At the MACE-MPA-0 (machine-learned potential) level, antifluorite Cl6K2Pt [Fm-3m] shows a conventional cell volume (36 atoms) of 1023 Å³ and a volume per atom of 28.42 Å³. According to HSE06 hybrid DFT, V6Mo3TiCr2 [Immm] has a conventional cell volume (24 atoms) of 324.9 Å³.